First-principles data

At the r²SCAN level, V$_6$W$_5$Mo (space group Immm, No. 71) shows a bare intraband plasma frequency ħω_p of 7.33 eV, an unscreened plasma energy (minimum over polarisation directions) of 7.14 eV, a lowest plasmon energy of 11.83 eV, a solar absorptance α$_s$ (opaque) of 35 %, a fraction of daylight transmitted by a 10-nm-thick film of 17 % and a hyperbolic bandwidth of 0.00 eV.